Simulation summary

r2SCAN+rVV10 gives C26H18Br4CuN4O2 (P-1) a 2p orbital population per N atom (occupied states) of 3.9, a centroid of the occupied N 2p PDOS (E_VBM = 0) of -5.92 eV, a 1s orbital population per H atom (occupied states) of 0.6, a centroid of the occupied H 1s PDOS (E_VBM = 0) of -6.63 eV, a 3d orbital population per Cu atom (occupied states) of 9.4 and a centroid of the occupied Cu 3d PDOS (E_VBM = 0) of -3.07 eV.

r2SCAN+rVV10 predicts that triclinic C₁₀H₄I₂O₃ (No. 2) has an electron DOS effective mass of 4.8 mₑ, a NC (300 K) of 2.6e+20 cm⁻³, an energy distance from the lowest conduction band to the next of 0.10 eV, an effective hole mass of 2.7 mₑ, a hole DOS mass mdh of 4.7 mₑ and a NV (300 K) of 2.6e+20 cm⁻³.

r²SCAN predicts that hexagonal Zr₆Sn₂Si (No. 189) has a shear modulus G of 66.7 GPa, a Young's modulus of 168 GPa, a Poisson's ratio σ of 0.26, a volumetric mass density of 6.84 g/cm3, a bulk modulus of elasticity of 117 GPa and a universal elastic anisotropy (AU) of 0.17.

r²SCAN gives MnNiSi (P21/m) an atomic volume of 12.1 Å^3/atom.

r²SCAN gives BaSrIn2 (Pmm2) a real part of the relative permittivity at 633 nm of 0.91 and an imaginary part of the dielectric function at 633 nm of 19.

r²SCAN predicts that tetragonal La₂Sc₂Ge₂C (No. 139) has a Fermi-level DOS projected onto La 5d orbitals (per eV per La atom) of 0.17, a Fermi-level DOS projected onto La 4f orbitals (per eV per La atom) of 0.013, a Fermi-level DOS projected onto Sc 3d orbitals (per eV per Sc atom) of 0.074, a Fermi-level DOS projected onto Ge 4s orbitals (per eV per Ge atom) of 0.001, a Fermi-level DOS projected onto Ge 4p orbitals (per eV per Ge atom) of 0.029 and a Fermi-level DOS projected onto C 2p orbitals (per eV per C atom) of 0.021.

r²SCAN predicts that Zn2VIO7 (Pc) (remark: signs depend on the cell's orientation) has an electronic term of the EO tensor element r51 of -0.18 pm/V, an electronic term of the EO tensor element r42 of -0.83 pm/V, an electronic term of the EO tensor element r23 of -0.75 pm/V, an electronic term of the EO tensor element r33 of -0.07 pm/V, an electronic term of the EO tensor element r31 of -0.33 pm/V and an electronic term of the EO tensor element r21 of 0.29 pm/V.

r2SCAN+rVV10 predicts that monolayer HfS₂ supported on Pb(111) has an ideal work of separation (unrelaxed) of 0.482 J m-2, an interface distance d of 3.12 Å, a work function Φ of the contact of 3.84 eV and a sheet-induced vacuum level shift of 1.24 eV.

PBEsol+DMFT gives tetragonal TiCu₄ (No. 87) a highest long-lived on-site d-electron moment in the paramagnetic (PM) phase of 0.240 μB, a maximum instantaneous local moment of a d shell of 1.688 μB and a quasiparticle mass enhancement 1/Z of 1.192.

r2SCAN+rVV10 gives Bi2S3 (P-3c1) a volumetric mass density of 6.25 g/cm3, a formation energy with respect to competing phases of 45 meV atom⁻¹ and a cohesion energy of 3.27 eV per atom. Measurements on Bi2S3 (Pnma) find a cohesive energy of 1393.7 kJ/mol (298.15 K, enthalpy of atomisation at 298 K). Measurements on Bi2S3 (bismuthinite, Pnma) find a density of 6.78 g/cm³ (natural mineral).

HSE06 gives Hᵢ in monoclinic ordered Sc₀.₂₅Ga₀.₇₅N (No. 8) an E(−/+) - E_VBM of 2.80 eV and an E_CBM - E(−/+) of 0.59 eV.

r²SCAN gives rhombohedral Ca₄CdSe₅ (No. 160) a shear modulus G of 7 GPa and a Young's modulus of 18 GPa.

MACE-MPA-0 (machine-learned potential) gives monoclinic KHgSe (No. 12) (remark: without LO-TO splitting) a highest Γ-point phonon frequency of 147 cm^-1.

r2SCAN+U predicts that V2Mo3O14 (P2/c) has a magnetization M of 0.00 Bohr magnetons per atom.

HSE06 gives orthorhombic Dy₃S₂Cl₅ (No. 62) (remark: 4f levels left out) a computed minimum direct band gap of 4.39 eV.

r²SCAN gives interstitial Cl in amorphous ZnSnO3 (mean over sites) (remark: the same calculation in HSE06 failed its lab check; a learned potential made the glass) an E(0/+) - E_VBM of 0.97 eV, an E(−/0) - E_VBM of 0.45 eV and an E(−/+) - E_VBM of 0.71 eV.

r²SCAN predicts that hexagonal TaCrP (No. 189) has an atomic volume of 13.4 Å^3/atom.

MACE-MPA-0 (machine-learned potential) gives Al8As7Sb (I-42m) an atomic volume of 24.0 Å^3/atom.

HSE06 predicts that monoclinic Rb₂ScUSe₄ (No. 10) has a computed electronic band gap of 0.67 eV.

r2SCAN with HSE06 band edges predicts that B_Sn in hafnium nickel tin half-Heusler (in the growth that favours it most) has a defect formation enthalpy with the Fermi energy at midgap of 3.21 eV.

PBEsol gives hexagonal Ta₄Cu₃ (No. 191) a lowest optical phonon frequency at Γ (imaginary shown as negative) of 84.91 cm^-1.

r²SCAN gives α-lead orthovanadate a Froehlich coupling parameter of the electron polaron of 5.51, a Fröhlich electron-phonon coupling parameter for holes of 4.12, a hole polaron binding energy of 162 meV, a polaron mass for holes of 3.8 mₑ and an average longitudinal optical (LO) phonon energy of 37 meV.

r2SCAN+rVV10 predicts that tetragonal Ca₄PbPo₅ (No. 139) has an electron DOS effective mass of 0.64 mₑ, a NC (300 K) of 1.3e+19 cm⁻³, an energy distance from the lowest conduction band to the next of 0.55 eV, an effective hole mass of 0.20 mₑ, a hole DOS mass mdh of 0.80 mₑ and a NV (300 K) of 1.8e+19 cm⁻³.

r2SCAN+U+rVV10 gives triclinic Ni(H₃PO₄)₂(H₂PO₄)₂ (No. 2) a magnetization M of 0.06 Bohr magnetons per atom.